First-principles data

Compound  Symmetry  Method  Conventional cell volume (hexagonal axes) [Å³]  Number of formula units Z
PbHg2Zn2Se5  R3m, #160  r2SCAN meta-GGA  845.4  3